Calculated properties

Crystal & Space group & Theory & Phonon cutoff energy [meV] \\
\hline
orthorhombic HfTi$_3$N$_4$ & Cmmm & r²SCAN & 78 \\